Simulation summary

MnFeOTe [P21/m] by DFT-r2SCAN -> vib. entropy (50 K) 19.2 J/(mol K), vib. entropy (100 K) 48.4 J/(mol K), vib. entropy (200 K) 95.6 J/(mol K), vib. entropy (298 K) 129.2 J/(mol K), vib. entropy (600 K) 194.8 J/(mol K), vib. entropy (1000 K) 244.8 J/(mol K)
MgCa2BaSi2O8 [P-3, No. 147] by DFT-r2SCAN -> vib. entropy (50 K) 17 J/(mol K), vib. entropy (100 K) 64 J/(mol K), vib. entropy (200 K) 171 J/(mol K), vib. entropy (298 K) 262 J/(mol K), vib. entropy (600 K) 462 J/(mol K), vib. entropy (1000 K) 629 J/(mol K)
CrSrNaF6 [P21/c, No. 14] by r2SCAN+U -> vib. entropy (50 K) 24.3 J/(mol K), vib. entropy (100 K) 72.9 J/(mol K), vib. entropy (200 K) 164.7 J/(mol K), vib. entropy (298 K) 235.8 J/(mol K), vib. entropy (600 K) 378.9 J/(mol K), vib. entropy (1000 K) 490.5 J/(mol K)
Tc2SrO8 [R-3, No. 148] by DFT-r2SCAN -> vib. entropy (50 K) 36 J/(mol K), vib. entropy (100 K) 97 J/(mol K), vib. entropy (200 K) 197 J/(mol K), vib. entropy (298 K) 272 J/(mol K), vib. entropy (600 K) 430 J/(mol K), vib. entropy (1000 K) 561 J/(mol K)
VIrO5 [C2/c, No. 15] by DFT-r2SCAN -> vib. entropy (50 K) 9.1 J/(mol K), vib. entropy (100 K) 31.5 J/(mol K), vib. entropy (200 K) 81.9 J/(mol K), vib. entropy (298 K) 126.7 J/(mol K), vib. entropy (600 K) 226.8 J/(mol K), vib. entropy (1000 K) 310.8 J/(mol K)
MoSi2-type ZnTi2 [I4/mmm, No. 139] by DFT-r2SCAN -> vib. entropy (50 K) 6.9 J/(mol K), vib. entropy (100 K) 27.0 J/(mol K), vib. entropy (200 K) 64.8 J/(mol K), vib. entropy (298 K) 91.5 J/(mol K), vib. entropy (600 K) 141.9 J/(mol K), vib. entropy (1000 K) 179.7 J/(mol K)
K2NaGaP2 [Ibam] by r2SCAN+rVV10 -> vib. entropy (50 K) 20.4 J/(mol K), vib. entropy (100 K) 68.4 J/(mol K), vib. entropy (200 K) 147.6 J/(mol K), vib. entropy (298 K) 201.6 J/(mol K), vib. entropy (600 K) 303.0 J/(mol K), vib. entropy (1000 K) 378.6 J/(mol K)
Sc9Al3N2 [P-3m1] by DFT-r2SCAN -> vib. entropy (50 K) 15 J/(mol K), vib. entropy (100 K) 83 J/(mol K), vib. entropy (200 K) 234 J/(mol K), vib. entropy (298 K) 350 J/(mol K), vib. entropy (600 K) 578 J/(mol K), vib. entropy (1000 K) 753 J/(mol K)